First-principles data

Calculations on FeNi4Pt [Amm2, No. 38] with GGA-PBEsol yield an electron spin polarization in an energy window around E_F of -46.67 % and a maximum site-projected spin moment of 2.840 μ_B.